Nb2O5 (No. 59) / CHGNet 0.3.0 (machine-learned potential) / unit cell volume (14 atoms) 204.7 Å³
As4P3I3 (No. 8) / PET-OMat-S+D3(BJ) (machine-learned potential) / cell volume V 507.3 Å³ / number of formula units Z 2 / volume per atom 25.36 Å³
Al5In3PAs7 (No. 6) / MACE-MPA-0 (machine-learned potential) / unit cell volume 402.1 Å³ / number of formula units Z 1 / volume per atom 25.13 Å³
rutile VO2 / PBEsol / unit cell volume (6 atoms) 57.84 Å³